monoclinic K3PaSn2S6 (C2/m), missing sulfur atom, lattice site 4i, frac. coords [0.26, 0, 0.71] by r2SCAN+rVV10 with HSE06 band edges (remark: further charges may be stable) -> unpaired electrons (charge +2) 0.00, unpaired electrons (charge +1) 1
trigonal CaRu2O6 (P-31m) by r2SCAN -> distance to the next valence band of its spin 0.00 eV
monoclinic Ca4Nb2O9 (P2_1/c), free holes by HSE06 with spin–orbit coupling (remark: The holes are so heavy that they may hop rather than move in bands, which the calculation assumes) -> Seebeck coefficient at 600 K (doping 1e+18 per cm³) 809 μV/K, Seebeck coefficient at 600 K (doping 1e+19 per cm³) 610 μV/K, Seebeck coefficient at 600 K (doping 1e+20 per cm³) 412 μV/K, Seebeck coefficient at 600 K (doping 1e+21 per cm³) 215 μV/K
triclinic SrCaCo(PO4)2 (P-1), (001) surface plane, top layer Co, then O by r2SCAN+U -> surface energy 0.6 J/m²
orthorhombic YTc2 (Pbcm) by r2SCAN -> shear modulus 18 GPa, Young's modulus 52 GPa
NaPu(PO4)2 (C2/m) by r2SCAN -> electron density of states mass 17 m_e, effective density of conduction states at 300 K 1.7e+21 per cm³, distance to the next conduction band of its spin 0.20 eV, distance to the conduction bottom of the other spin 0.61 eV, hole mass 3.4 m_e, hole density of states mass 3.3 m_e
monoclinic AgVAsO6 (C2/c) by r2SCAN -> rms displacement at 298 K (As, a) 0.065 Å, rms displacement at 298 K (As, b) 0.071 Å, rms displacement at 298 K (As, c) 0.084 Å, rms displacement at 298 K (O, a) 0.080 Å, rms displacement at 298 K (O, b) 0.083 Å, rms displacement at 298 K (O, c) 0.088 Å
triclinic Bi2Cu5B4O14 (P-1) by r2SCAN -> sizes of spin moments (with spin-orbit coupling, Cu) 0.66 μB, net spin moment (with spin-orbit coupling) 1.00 μB per formula unit